When LiLaPd6B (F-43m, No. 216) is calculated with DFT (PBEsol), the bulk modulus is 141 GPa.